DFT results

- YPd5P (P4/mmm): r2SCAN meta-GGA Y 4d PDOS at E<sub>F</sub> (states/eV/Y atom) 0.18, Pd 4d PDOS at E<sub>F</sub> (states/eV/Pd atom) 0.19, P 3p PDOS at E<sub>F</sub> (states/eV/P atom) 0.49
- Sr<sub>8</sub>AsP<sub>3</sub>I<sub>4</sub> (R-3m): r2SCAN+rVV10 As-site V<sub>zz</sub> 3.61 ×10²¹ V/m², η of the EFG at As 0.00, absolute value of the nuclear quadrupole coupling constant of arsenic 27.2 MHz, highest zero-field quadrupole resonance frequency of the As nuclei 13.6 MHz, P-site V<sub>zz</sub> 1.50 ×10²¹ V/m², η of the EFG at P 0.20